Formula  Symmetry  Functional  Calculated minimum direct band gap [eV]
B2BeS4  No. 7  HSE06  3.92
CuPdF4  Pc  HSE06  3.87